First-principles data

FeZrTaO6 [P42nm] / r2SCAN+U / ΔE$_f$ -2.97 eV/atom
TaMnIr2 [P4/mmm] / DFT-r2SCAN / ΔE$_f$ -0.60 eV/atom